crystal, symmetry, system, functional, remark, result
RbNpO2(CO3), "Pmn2_1, no. 31", -, DFT-HSE06, -, calculated lowest direct bandgap 3.97 eV
F-43m ZnTe (110)/I-43m Li3NbO4 (110) interface, -, -, r2SCAN+rVV10, -, separation work 0.434 J m⁻²; smallest cross-interface atomic separation 2.04 angstrom; interface dipole (ID) 1.08 eV
ScAsTe, "P4/nmm, no. 129", -, DFT-r2SCAN, -, nearest-neighbour As–As distance 2.77 angstrom; nearest-neighbour Sc–As distance 2.92 angstrom; nearest-neighbour Sc–Te distance 2.96 angstrom
RbAg3Se2, "C2/m, no. 12", -, DFT-r2SCAN, -, elastic modulus c46 6.3 GPa
hexagonal La2O3, P-3m1, Sr on La's site next to interstitial H, PBE0, the host may rearrange around Sr_La–H_i(+1), "pair binding energy ((Sr_La–H_i)⁺¹ from Sr_La⁰ + H_i⁺¹, > 0 is attractive) 0.37 eV"
Ba2LaTaO6, "P2_1/c, no. 14", "(0 0 1) surface plane, terminated by 2 O, with LaTa beneath, from the bulk band edges", DFT-HSE06, -, surface IP 5.90 eV
(NH4)2Fe(SO4)2·6H2O, "P2_1/c, no. 14", -, DFT-HSE06, -, largest unsigned sphere-projected magnetic moment among iron sites 3.51 μ_B
Ag2PdO2, Immm, on the r2SCAN structure, DFT-HSE06, -, calculated energy gap 1.12 eV
Fm-3m DyH2(111) on I41/amd TbAsO4(100), -, -, r2SCAN+rVV10 with HSE06 band edges, this method failed a lab check: a barrier's change between two metals on one substrate; 4f levels left out, electron Schottky barrier 0.36 eV; hole Schottky barrier 5.64 eV
GaHf3N2, "P6_3/mmc, no. 194", -, DFT-r2SCAN, -, K_0 190 GPa
Nb2Se, "C2/m, no. 12", -, DFT-r2SCAN, -, average imaginary part of the interband relative permittivity (800–2500 nm) 44
66.7SiO2-20K2O-13.3Na2O glass (mol%), -, -, r2SCAN+rVV10, a learned potential made the glass, volumetric mass density 2.39 g/cc
ZrPtZn3, P21/m, -, DFT-r2SCAN, -, N(E_F) with SOC 0.46 per eV per atom; binding energy per atom relative to free atoms (SOC included) 3.52 eV/atom
GdCu3(OH)6Cl3, P-3m1, -, r2SCAN+U, -, electric field gradient (EFG) V_zz at hydrogen nuclei 3.83 ×10²¹ V/m²; η of the EFG at H 0.05; absolute value of eQV_zz/h at the hydrogen nucleus 0.265 MHz; highest H NQR frequency 0.202 MHz
BaV6O11, "Cmcm, no. 63", -, r2SCAN+U, -, CBM effective mass 3.80 m_e
SrGa2O4, "P2_1, no. 4", "vacant Ga site (Va_Ga), 2a (0.29, 0.33, 0.81)", DFT-HSE06, -, transition level ε(−3/−1) measured from the VBM 3.14 eV; transition level ε(−3/−1) measured down from the CBM 1.67 eV
Fe3IrPt4, Pmma, -, r2SCAN + SOC, -, μ₀M_spin 1.15 T
Cd3BeTe4, "I-42m, no. 121", -, HSE06 + SOC, -, intrinsic σ/τ along the a axis at 900 K 5.3e-05 ×10¹⁸ per Ω m s; ratio of c-axis electrical conductivity to relaxation time at 900 K without doping 4.9e-05 ×10¹⁸ per Ω m s
Ag8Hf4TaO4(PO4)7, "P1, no. 1", -, r2SCANh, -, formation energy from the elements -2.31 eV/atom
Mn2TeS6, "C2/m, no. 12", -, r2SCAN+rVV10, -, vibrational free energy at 50 K 41 meV per atom; vibrational free energy at 100 K 38 meV per atom; vibrational free energy at 200 K 24 meV per atom; vibrational free energy at 298 K 0.0 meV per atom; vibrational free energy at 600 K -114 meV per atom; vibrational free energy at 1000 K -324 meV per atom
Ba6IrPt, "R-3, no. 148", "(11-20) surface plane, slab thickness = 7.6 Å", DFT-HSE06, -, calculated energy gap 0.00 eV
CaYPdGa, "F-43m, no. 216", -, DFT-r2SCAN, -, average Bader charge of Ca 1.32 e; average Bader charge of Y 1.59 e; average Bader charge of Pd -1.59 e; average Bader charge of Ga -1.32 e
Au8In3Ga2, "C2/m, no. 12", -, DFT-r2SCAN, -, average Bader charge of Au -0.47 e; average Bader charge of In 0.77 e; average Bader charge of Ga 0.73 e
LaRh3P, "I4mm, no. 107", -, DFT-r2SCAN, -, La 5d orbital occupancy per atom 2.1; band center ε_5d − E_F of occupied La states -2.66 eV; La 4f orbital occupancy per atom 0.2; band center ε_4f − E_F of occupied La states -1.67 eV; Rh 4d orbital occupancy per atom 8.3; band center ε_4d − E_F of occupied Rh states -2.38 eV